DFT results

- rocksalt BaTe (Fm-3m, cubic): PBEsol cell volume V (Z = 4) 334.7 Å³
- Zr₂Ir (I4/mcm, tetragonal): r2SCAN cell volume V 244.3 Å³, number of formula units Z 4